DFT results

Li2Ba2OTe2 (I4/mmm) by r2SCAN+rVV10 → cell volume 386.5 Å³, number of atoms in the cell 14
B1 NaF by PET-OMat-S (machine-learned potential) → volume of the unit cell 103.5 Å³, number of atoms in the cell 8, volume per atom 12.93 Å³
Ba2CaS3 (No. 164) by OFR2 → volume of the unit cell 170.9 Å³, number of atoms in the cell 6
Ba2AgO2I2 (No. 139) by r2SCAN+rVV10 → volume of the conventional unit cell 365.5 Å³, number of formula units Z 2, volume per atom 26.11 Å³
A15 Zr3Au (Pm-3n) by vdW-DF-cx → unit-cell volume 162.4 Å³, number of formula units Z 2
InAl2As3 (No. 44) by GGA-PBE → cell volume V 303.6 Å³, number of atoms in the cell 12
ZnCdGeSiAs4 (No. 82) by vdW-DF3-opt2 → volume of the conventional unit cell 380.7 Å³, number of formula units Z 2
WSeF2 (P4/mbm) by r2SCAN+U+rVV10 → unit cell volume (8 atoms) 153.0 Å³